Mg3Cd3S4Te2 [P3m1, No. 156] / DFT (LDA) / unit cell volume: 318.7 Å³ / number of atoms in the cell: 12